DFT results

Compound & Space group & Method & Result \\
\hline
B$_{2}$NP & P-3m1 & LDA & unit cell volume (Z = 2) 83.77 Å³ \\
BaMg$_{2}$Au$_{2}$ & I4/mmm & HSE06 & volume of the conventional unit cell 256.5 Å³; number of formula units Z 2; volume per atom 25.65 Å³ \\
SnHf2SiO8 & P2 & MS2 & unit cell volume 129.1 Å³; number of formula units Z 1; volume per atom 10.76 Å³ \\
SnSi6C & Pm & SOGGA & conventional cell volume (8 atoms) 145.1 Å³ \\
Zn2SSe & P3m1 & RPBE & unit cell volume 90.78 Å³; number of formula units Z 1 \\
Y$_{3}$PbB & Pm-3m & r2SCAN & conventional cell volume (5 atoms) 128.2 Å³ \\
SnTe$_{2}$ & P-3m1 & rev-vdW-DF2 & unit-cell volume (3 atoms) 93.94 Å³; volume per atom 31.31 Å³ \\
CuCdI$_{3}$ & C2/m & vdW-DF2 & conventional cell volume (Z = 4) 754.6 Å³; volume per atom 37.73 Å³ \\
MnO & F-43m & rigid-ion Morse (force field) & unit cell volume 111.9 Å³; number of atoms in the cell 8 \\
FeTiO$_{3}$ & P-1 & r2SCAN+U & cell volume (Z = 2) 106.2 Å³ \\
ThTa$_{2}$O$_{7}$ & C2/m & r2SCAN & cell volume 500.0 Å³; number of atoms in the cell 40 \\
Co$_{8}$Ni$_{3}$ & C2/m & PBEsol & unit cell volume (Z = 2) 228.9 Å³ \\
Ni$_{2}$Pd & P-6m2 & EAM (force field) & cell volume 75.22 Å³; number of formula units Z 2 \\
CuAlOSe & P4/nmm & r2SCAN & volume of the unit cell (8 atoms) 108.5 Å³ \\
K4ZnO3 & Cc & r2SCAN & volume of the unit cell 652.2 Å³; number of atoms in the cell 32; volume per atom 20.38 Å³ \\
InAl$_{3}$P$_{2}$As$_{2}$ & Pmm2 & SevenNet-l3i5 (machine-learned potential) & unit-cell volume 187.9 Å³; number of atoms in the cell 8 \\
C$_{5}$H$_{5}$CuIN$_{3}$O & C2/c & r2SCAN+rVV10 & unit-cell volume (128 atoms) 1545 Å³ \\
Fe2NiPb & F-43m & r2SCAN-L & unit cell volume 230.3 Å³; number of atoms in the cell 16 \\
GaAs & P63/mmc & SevenNet-0 (machine-learned potential) & unit cell volume (4 atoms) 79.17 Å³ \\
HfTa$_{3}$C$_{4}$ & Pm-3m & LDA & unit cell volume (8 atoms) 87.44 Å³; volume per atom 10.93 Å³ \\
shandite-type Ni$_{3}$Tl$_{2}$S$_{2}$ & - & r2SCAN & unit cell volume (hexagonal axes) 362.5 Å³; number of atoms in the cell 21 \\
CsRbPdC$_{2}$ & P3m1 & PET-OMat-S (machine-learned potential) & cell volume V 144.8 Å³; number of formula units Z 1; volume per atom 28.96 Å³ \\
LiPd$_{6}$In$_{2}$B & Fm-3m & r2SCAN & unit cell volume 611.2 Å³; number of formula units Z 4; volume per atom 15.28 Å³ \\
pyrite-type PtAs$_{2}$ & - & r2SCAN & volume of the conventional unit cell 217.0 Å³; number of formula units Z 4 \\
ScB5As6 & Amm2 & LDA & volume of the conventional unit cell 371.2 Å³; number of formula units Z 2; volume per atom 15.47 Å³ \\
MgPd$_{6}$GaB & F-43m & r2SCAN & unit cell volume 514.4 Å³; number of atoms in the cell 36 \\
Li3CrF6 & C2/m & r2SCAN+U & cell volume (20 atoms) 206.0 Å³; volume per atom 10.30 Å³ \\
Ta9C3P2S3 & P3m1 & r2SCAN+rVV10 & unit cell volume 254.5 Å³; number of formula units Z 1 \\
Ba$_{4}$AlSbO$_{8}$ & Cmmm & r2SCAN & unit cell volume (Z = 2) 429.8 Å³ \\
MgPb$_{3}$O$_{4}$ & I4mm & rev-vdW-DF2 & unit cell volume (16 atoms) 311.7 Å³ \\
ZnHfN$_{2}$ & I-42d & PET-OMat-S (machine-learned potential) & volume of the unit cell (16 atoms) 220.2 Å³; volume per atom 13.76 Å³ \\
Pd3S & Cmcm & r2SCAN & unit cell volume 252.4 Å³; number of atoms in the cell 16; volume per atom 15.77 Å³ \\